formula & space group & system & theory & remark & result & measured \\
\hline
Ta$_{56}$Au$_{35}$Ti$_{9}$ amorphous alloy (at.%) & - & - & r²SCAN & a learned potential made the glass; some cells are partly ordered & vibrational entropy at 300 K 5.10 k_B per atom; ZPVE 22.2 meV/atom & - \\
K4GeO4 & P-1 & - & r²SCAN & - & vib. entropy (50 K) 27.9 J/(mol K); vib. entropy (100 K) 86.4 J/(mol K); vib. entropy (200 K) 184.5 J/(mol K); vib. entropy (298 K) 256.5 J/(mol K); vib. entropy (600 K) 399.6 J/(mol K); vib. entropy (1000 K) 510.3 J/(mol K) & - \\
ordered MgTe$_{0.75}$S$_{0.25}$ & Pmm2 & - & r2SCAN+rVV10 & - & vib. entropy (50 K) 11.2 J/(mol K); vib. entropy (100 K) 26.6 J/(mol K); vib. entropy (200 K) 52.0 J/(mol K); vib. entropy (298 K) 69.6 J/(mol K); vib. entropy (600 K) 103.0 J/(mol K); vib. entropy (1000 K) 128.2 J/(mol K) & - \\
As$_{2}$NiSr$_{2}$ & C2/m & - & r²SCAN & - & convex hull distance ΔE$_{hull}$ 54 meV/atom; cohesive energy of the solid 3.80 eV per atom; D(E$_{F}$) 0.50 per eV per atom; Sommerfeld parameter γ from the bare DOS at E$_{F}$ 5.90 mJ/(mol K²); mass per unit volume 5.21 g/cm3 & - \\
EuMgPb2 & P4/mmm & - & r²SCAN & - & convex hull distance ΔE$_{hull}$ 33 meV/atom; cohesive energy of the solid 2.84 eV per atom; D(E$_{F}$) 0.49 per eV per atom; Sommerfeld parameter γ from the bare DOS at E$_{F}$ 4.60 mJ/(mol K²); mass per unit volume 8.76 g/cm3; E$_{form}$ (SOC) -0.474 eV per atom & - \\
CuNi$_{2}$Sc$_{2}$ & Immm & - & r²SCAN & - & convex hull distance ΔE$_{hull}$ 1 meV/atom; cohesive energy of the solid 4.66 eV per atom; D(E$_{F}$) 0.60 per eV per atom; Sommerfeld parameter γ from the bare DOS at E$_{F}$ 7.10 mJ/(mol K²); mass per unit volume 5.91 g/cm3 & - \\
Pt8Ag & P-31m & - & r2SCAN, harmonic & - & upper-to-lower edge frequency ratio of the lowest phonon band gap (r2SCAN, 1 if no gap) 1; zero-point energy (r2SCAN) 21.9 meV/atom; entropy of lattice vibrations at 298 K at the r2SCAN level 373.5 J/(mol K) & - \\
In$_{4}$Ir$_{2}$Zn & R-3m & - & r²SCAN & - & convex hull distance ΔE$_{hull}$ 74 meV/atom; cohesive energy of the solid 3.84 eV per atom; D(E$_{F}$) 0.43 per eV per atom; Sommerfeld parameter γ from the bare DOS at E$_{F}$ 7.14 mJ/(mol K²); mass per unit volume 9.93 g/cm3; E$_{form}$ (SOC) -0.214 eV per atom & - \\
a-Ge$_{12}$Sb$_{26}$Se$_{13}$S$_{49}$ (at.%) & - & - & r2SCAN+rVV10 & a learned potential made the glass & vibrational entropy at 300 K 4.40 k_B per atom; ZPVE 33.6 meV/atom & - \\
Al$_{3}$Ca$_{3}$N$_{5}$ & P-1 & - & r²SCAN & - & vib. entropy (50 K) 8 J/(mol K); vib. entropy (100 K) 36 J/(mol K); vib. entropy (200 K) 111 J/(mol K); vib. entropy (298 K) 180 J/(mol K); vib. entropy (600 K) 339 J/(mol K); vib. entropy (1000 K) 471 J/(mol K) & - \\
bulk Ni$_{3}$Sn$_{4}$ & - & - & r²SCAN & - & relative volume of formation -12.47 %; enthalpy of formation -165.48 kJ/mol; ΔE vs. competing phases -7.56 kJ/mol; Young's modulus of elasticity 142.300 GPa; bulk elastic modulus 112.4 GPa; shear modulus (μ) 55.2 GPa & - \\
Co$_{2}$NiSe$_{4}$ & C2/m & (010) slab, 3.5 Å thick film & PBEsol+DMFT & - & Sommerfeld constant 24.283 mJ/(mol K²) & - \\
BaNiGe & Pnma & - & r²SCAN & - & Cv (T = 50 K) 33.3 J/(mol K); Cv (T = 100 K) 54.6 J/(mol K); Cv (T = 200 K) 68.1 J/(mol K); Cv (T = 298 K) 71.4 J/(mol K); Cv (T = 600 K) 74.1 J/(mol K); Cv (T = 1000 K) 74.4 J/(mol K) & - \\
PtSnS & Pca21 & - & r²SCAN & - & Cv (T = 50 K) 18.9 J/(mol K); Cv (T = 100 K) 43.2 J/(mol K); Cv (T = 200 K) 63.3 J/(mol K); Cv (T = 298 K) 69.0 J/(mol K); Cv (T = 600 K) 73.2 J/(mol K); Cv (T = 1000 K) 74.4 J/(mol K) & - \\
B$_{2}$CaO$_{8}$Si$_{2}$ & P-1 & - & r²SCAN & - & Cv (T = 50 K) 10 J/(mol K); Cv (T = 100 K) 43 J/(mol K); Cv (T = 200 K) 121 J/(mol K); Cv (T = 298 K) 182 J/(mol K); Cv (T = 600 K) 270 J/(mol K); Cv (T = 1000 K) 303 J/(mol K) & - \\
bismuth niobate (BiNbO4) & Pnna & - & r²SCAN & - & Cv (T = 50 K) 24.6 J/(mol K); Cv (T = 100 K) 55.8 J/(mol K); Cv (T = 200 K) 96.6 J/(mol K); Cv (T = 298 K) 117.6 J/(mol K); Cv (T = 600 K) 139.8 J/(mol K); Cv (T = 1000 K) 145.8 J/(mol K) & BiNbO4 (phase not stated): heat capacity 121.3 J/(mol K) (298.15 K) \\
In$_{3}$TiZr$_{5}$ & P6$_{3}$/mcm & - & r²SCAN & - & convex hull distance ΔE$_{hull}$ 21 meV/atom; cohesive energy of the solid 4.79 eV per atom; D(E$_{F}$) 0.83 per eV per atom; Sommerfeld parameter γ from the bare DOS at E$_{F}$ 17.55 mJ/(mol K²); mass per unit volume 7.13 g/cm3 & - \\
calcium triphosphide (CaP3) & P-1 & - & r²SCAN & - & Cv (T = 50 K) 16.0 J/(mol K); Cv (T = 100 K) 44.0 J/(mol K); Cv (T = 200 K) 74.8 J/(mol K); Cv (T = 298 K) 86.4 J/(mol K); Cv (T = 600 K) 96.0 J/(mol K); Cv (T = 1000 K) 98.4 J/(mol K) & - \\
Al$_{3}$Ni$_{4}$Si & P4/mmm & - & r²SCAN & - & convex hull distance ΔE$_{hull}$ 25 meV/atom; cohesive energy of the solid 4.86 eV per atom; D(E$_{F}$) 0.33 per eV per atom; Sommerfeld parameter γ from the bare DOS at E$_{F}$ 6.24 mJ/(mol K²); mass per unit volume 6.21 g/cm3 & - \\
Au$_{8}$SnZn$_{2}$ & C2/m & - & r²SCAN & - & convex hull distance ΔE$_{hull}$ 57 meV/atom; cohesive energy of the solid 3.13 eV per atom; D(E$_{F}$) 0.31 per eV per atom; Sommerfeld parameter γ from the bare DOS at E$_{F}$ 7.9 mJ/(mol K²); mass per unit volume 15.2 g/cm3; E$_{form}$ (SOC) -0.077 eV per atom & - \\
B$_{3}$O$_{6}$Sb & C2 & - & r²SCAN & - & vib. entropy (100 K) 36 J/(mol K); vib. entropy (200 K) 90 J/(mol K); vib. entropy (298 K) 138 J/(mol K); vib. entropy (600 K) 258 J/(mol K); vib. entropy (1000 K) 369 J/(mol K) & - \\
Cu6Sn5 with Ag on 4 of 12 Cu sites and In on 5 of 10 Sn sites & - & - & r²SCAN & - & relative volume of formation -3.48 %; enthalpy of formation -0.0332 eV/atom; ΔE vs. competing phases 0.016 eV/atom & - \\
Ni$_{3}$Sb$_{4}$Y$_{3}$ & I-43d & - & r²SCAN & - & convex hull distance ΔE$_{hull}$ 50 meV/atom; cohesive energy of the solid 4.52 eV per atom; D(E$_{F}$) 0.47 per eV per atom; Sommerfeld parameter γ from the bare DOS at E$_{F}$ 11.1 mJ/(mol K²); mass per unit volume 7.27 g/cm3; E$_{form}$ (SOC) -0.874 eV per atom & - \\
AuMg$_{6}$Rh$_{5}$ & Cmmm & - & r²SCAN & - & convex hull distance ΔE$_{hull}$ 0.0 meV/atom; cohesive energy of the solid 3.93 eV per atom; D(E$_{F}$) 0.40 per eV per atom; Sommerfeld parameter γ from the bare DOS at E$_{F}$ 11.4 mJ/(mol K²); mass per unit volume 7.88 g/cm3; E$_{form}$ (SOC) -0.522 eV per atom & - \\